Simulation summary

MnSi<sub>2</sub> (space group P6<sub>2</sub>22, No. 180) by r2SCAN+rVV10 → cell volume 102.7 Å³, number of formula units Z 3
ScAlGe (space group P4/nmm, No. 129) by DFT-r2SCAN → unit cell volume (6 atoms) 107.3 Å³